Computed values

Formula, Space group, Functional, Result
Hf3 In10 Ta9, C2/m, DFT (PBE), cell volume V (Z = 2) 910.4 Å³
Al2 Ca1 O12 Ta4 Y1, Pmmm, r2SCANh, unit cell volume 454.4 Å³; number of atoms in the cell 40
Mn3 S2 Se1, Cmcm, DFT (r2SCAN), unit cell volume 430.3 Å³; number of atoms in the cell 24; volume per atom 17.93 Å³
Hf1 Re1 S2 Se2, P-3m1, DFT-LDA, volume of the conventional unit cell 117.1 Å³; number of formula units Z 1